Calculated properties

## orthorhombic BiTa₅ in #65
DFT-r2SCAN results
D(E) averaged from about 0.4 eV below to about 0.4 eV above EF: 0.656 states/eV per atom
largest normal-mode wavenumber at the simulation cell's Brillouin-zone center: 186.2 cm-1

## rhombohedral InRh₄Hf₃ in #166
r2SCAN+rVV10 results
D(E) averaged from about 0.4 eV below to about 0.4 eV above EF: 0.654 states/eV per atom

## HfTa3N6 in P21/m
TASK results
D(E) averaged from about 0.4 eV below to about 0.4 eV above EF: 0.204 states/eV per atom

## cubic Sn₂Ir in #225, Sn-site Ti, 1 in 16
OFR2 results
D(E) averaged from about 0.4 eV below to about 0.4 eV above EF: 0.441 states/eV per atom

## anti-CdI2-type dititanium oxide, O-site N, 25% N
DFT-HSE06 results
D(E) averaged from about 0.4 eV below to about 0.4 eV above EF: 0.244 states/eV per atom

## tetragonal AlAgAu₁₄ in #123, neutral Al antisite on the Au site (site 3 of 5), 32-atom cell
MS2 results
D(E) averaged from about 0.4 eV below to about 0.4 eV above EF: 0.310 states/eV per atom

## La2Ag4ZnGa3 in P-4m2
DFT-PBEsol results
D(E) averaged from about 0.4 eV below to about 0.4 eV above EF: 0.640 states/eV per atom

## tetragonal Al₃Mo₄ in #139, neutral vacant Mo site (next to 6 Al and 8 Mo), 35-atom cell
DFT-PBEsol results
D(E) averaged from about 0.4 eV below to about 0.4 eV above EF: 0.601 states/eV per atom